Computed values

DFT-r2SCAN gives Mg2HfO4 (C2/m, No. 12) (at 600 K) a phonon frequency below which 50% of the heat is carried of 59 cm^-1 and a phonon frequency below which 90% of the heat is carried of 326 cm^-1. DFT-r2SCAN predicts that the Cu 2p photoelectron line of Cu7Ag (Fm-3m, No. 225) (reference: copper, in space group 225) has an EB referred to the Fermi level of 932.74 eV, a core-level ΔEb of 0.04 eV, an initial-state contribution to the core-level shift of -0.06 eV and a final-state contribution to the CLS of 0.10 eV.